Computed values

C10H8CuN2O6PV (space group P-1); r2SCAN+rVV10 shifted to the HSE06 gap; long-wavelength index of refraction 1.82; electronic dielectric constant 3.32; refractive index n (λ = 589 nm) 1.87; Δn(λ → ∞) 0.339; birefringence value (Δn) at λ = 589 nm 0.381; Abbe number V_d 24
RbTbCdTe3 (space group Cmcm); r2SCAN+rVV10 shifted to the HSE06 gap; long-wavelength index of refraction 2.57; electronic dielectric constant 6.58; refractive index n (λ = 589 nm) 2.86; Δn(λ → ∞) 0.150; birefringence value (Δn) at λ = 589 nm 0.264; direct absorption onset at α = 1 μm⁻¹ 2.35 eV
bobierrite (Mg3(PO4)2·8H2O); r2SCAN+rVV10 shifted to the HSE06 gap; long-wavelength index of refraction 1.52; electronic dielectric constant 2.32; refractive index n (λ = 589 nm) 1.53; Δn(λ → ∞) 0.036; birefringence value (Δn) at λ = 589 nm 0.037; Abbe number V_d 90; vs measured: refractive index 1.513 (bobierrite, at 589 nm, biaxial crystal)
KPbAs (space group P6_3mc); r2SCAN+rVV10 shifted to the HSE06 gap; long-wavelength index of refraction 3.29; electronic dielectric constant 10.8; refractive index n (λ = 589 nm) 4.01; Δn(λ → ∞) 0.464; birefringence value (Δn) at λ = 589 nm 1.194; direct absorption onset at α = 1 μm⁻¹ 0.86 eV